Calculated properties

Within Boltzmann transport with scattering in proportion to the density of states (r2SCAN's bands fitted to HSE06's, with spin-orbit coupling), AgAt (silver astatide) (space group F4̄3m) is found to have a S (p = 10²⁰ cm⁻³, T = 300 K, τ⁻¹ ∝ DOS) of 71 μV K⁻¹.